Calculated properties

crystal & space group & system & theory & remark & effective mass of electrons [m_e] \\
\hline
Sn2ZrF8 & C2/m & 2D sheet, 1 ML & rVV10 & doubtful & 1.60 \\
C2H10BN & P21/c & - & AK13 & doubtful & 2.76 \\
C7H4F2Se & P21/m & - & DFT (LDA) & doubtful & 1.50 \\
Ag2CdSnTe2Se2 & Fmm2 & - & HSE06 + SOC & - & 0.09 \\